At the r²SCAN+U level, VMgO3 (P-1, triclinic) (T/K = 600) shows an isochoric heat capacity of 3.79 MJ/(m³ K).